Calculated properties

ThGeOTe2 (P4/nmm, tetragonal) by r2SCAN+rVV10 → volume 24.5 A^3/atom
indium gallium sulfide (InGaS2) (R3m, rhombohedral), two-dimensional structure, 2 monolayers by PBE+D3(BJ) → cleavage energy 0.31 J/m²
Ag2Cu2Al (R3m), (11-20) surface, 4.2 Å film by DFT-PBE → computed energy gap 0.00 eV
intermetallic SrPtIn4 (Cmcm, orthorhombic) by DFT (r2SCAN) → net magnetic moment μ 0.00 μB/atom
Ga3P2N (I-4m2, tetragonal) by DFT-PBEsol → bulk modulus K 105 GPa
SrAlSiH (P3m1, trigonal), -0.75% isotropic strain within the (0001) plane by PET-OMat-S (machine-learned potential) → volume 18.9 A^3/atom
intermetallic Y2PdCd (Fm-3m, cubic) by DFT-PBEsol → mass per unit volume 7.22 g/cm^3, density of states at the Fermi energy 0.59 per eV per atom
sodium silver bismuth sulfide (NaAgBi2S4) (C2/m, monoclinic) by DFT (r2SCAN) → mass per unit volume 6.11 g/cm^3, formation energy with respect to competing phases 10 meV/atom, atomisation energy per atom 3.12 eV atom⁻¹
intermetallic Hf3IrAu2Al3 (P-6, hexagonal) by DFT (r2SCAN) → net magnetic moment μ 0.00 μB/atom
intermetallic BaPbSn (P-3m1, trigonal) by HSE06 with spin-orbit coupling → Eg (HSE06+SOC) 0.13 eV, topologically nontrivial band gap calculated with HSE06 0.13 eV
Na2HgBi (Fm-3m) by r2SCAN+rVV10 → enthalpy of formation -0.31 eV atom⁻¹
Hf2Ta2PTe4 (P4/m, tetragonal) by a learned potential, on a structure that the potential relaxed and DFT didn't → MLIP-relaxed volume (no DFT relaxation) 29.30 A^3/atom, ΔEf with both energy and relaxation from an ML potential instead of DFT -0.714 eV atom⁻¹, ΔE_MLIP vs. competing phases (MLIP-relaxed, not DFT-relaxed) 231 meV/atom
Li3CrSb2 (I-42d) by DFT-PBE → maximum atomic magnetic moment μ_max 3.16 μ_B, spontaneous magnetization 0.26 T, abs((N_↑ − N_↓)/(N_↑ + N_↓)) at EF 100 %, magnetic energy difference ΔE = E_other − EFM (lowest-energy other order) 87 meV per magnetic atom
Eu2AlSiO6 (Fm-3m, cubic) by DFT (r2SCAN) → formation energy with respect to competing phases 10 meV/atom, density of states at the Fermi energy 0.87 per eV per atom
Nb4Ni6Sn5 (I-4) by DFT-PBE → enthalpy of formation -0.20 eV atom⁻¹
cadmium zinc sulfide (CdZnS2) (R3m, rhombohedral) by DFT-PBEsol → volume 22.0 A^3/atom
copper titanium selenide (Cu4TiSe4) (P-43m, cubic), temperature: 300 by DFT (r2SCAN) → phonon thermal conductivity κph in the direction where it is highest, from the Boltzmann equation with r2SCAN at 300 K 3.36 W/mK, isotope-pure κph at T = 300 K, averaged over directions (BTE, r2SCAN) 3.37 W/mK, four-phonon (4ph) share of scattering among the phonons responsible for heat transport at 300 K from the Peierls–Boltzmann equation in r2SCAN 13 %, thermal-conductivity-weighted median phonon mean free path at 300 K from r2SCAN BTE calculations 108.3 nm, κph,a (300 K, r2SCAN BTE) 3.36 W/mK, lattice thermal cond. κ_latt ∥ b (T = 300 K, r2SCAN, Boltzmann eq.) 3.36 W/mK
Ba2PbBrF5 (P4mm, tetragonal) by r2SCAN+rVV10 → net magnetic moment μ 0.00 μB/atom
sodium ruthenium aluminum hydride (NaRuAlH6) (F-43m, cubic) by DFT (r2SCAN) → enthalpy of formation -0.15 eV atom⁻¹
Sm2Mg3Cd (R-3m) by the free ion's multiplets → effective paramagnetic moment μ_eff of the isolated f-electron ion at 300 K 1.6 μ_B
AlB2-type TaB2 by PET-OMAD-S (machine-learned potential) → elastic modulus C44 222.1 GPa, Voigt-Reuss-Hill Poisson ratio ν_VRH 0.223, speed of sound (longitudinal, polycrystalline) 6.414 km s⁻¹, transverse wave speed cT in a polycrystalline solid 3.829 km s⁻¹, Debye temperature from elastic constants 605.7 K; vs measured: Debye temperature 545 K
titanium tin selenide (TiSnSe4) (C2/m, monoclinic), two-dimensional structure, 1L by DFT (LDA) → cleavage energy 0.22 J/m²
Mn(OH)3·H2O (Pc, monoclinic) by DFT (r2SCAN) → mass per unit volume 2.88 g/cm^3, formation energy with respect to competing phases 49 meV/atom, atomisation energy per atom 3.89 eV atom⁻¹
silver lutetium copper selenide (AgLu2CuSe4) (P3m1, trigonal) by hybrid DFT (HSE06) → computed energy gap 2.33 eV
hafnium indium nitride (Hf3InN) (Pm-3m, cubic) by DFT (r2SCAN) → mass per unit volume 12.53 g/cm^3, formation energy with respect to competing phases 166 meV/atom, atomisation energy per atom 6.11 eV atom⁻¹, density of states at the Fermi energy 0.56 per eV per atom
LiCuS (P63/mmc) by the learned potential PET-MAD, at its own relaxed structure and not DFT's → volume of the structure optimised with an ML potential alone 14.67 A^3/atom, formation energy after relaxation with a machine-learned potential only -0.830 eV atom⁻¹, energy above hull (E_hull) from relaxation with only a machine learning interatomic potential 35 meV/atom
Li2Ge2O5 (Ccc2) by DFT (r2SCAN) → net magnetic moment μ 0.00 μB/atom
intermetallic CsSrBi (P4/nmm, tetragonal) by HSE06 with spin-orbit coupling → computed energy gap 1.01 eV
intermetallic LaGa6 (Pm-3m, cubic) by DFT-PBEsol → volume 28.1 A^3/atom
KClO4 (P-4, tetragonal) by DFT-PBE → enthalpy of formation -0.62 eV atom⁻¹; vs measured: KClO4 (Pnma): formation enthalpy -433.46 kJ/mol, or -0.74875 eV/atom (298 K)
Pb6B10O21 (P-1, triclinic) by r2SCAN, averaged at 300 K → avg. mh* 1.57 m_e
Lu2ZrSb2 (P4/nmm) by DFT-PBEsol → current spin polarization P (majority minus minority) 0.0 %, plasma frequency anisotropy ωp,mid/ωp,min 4.0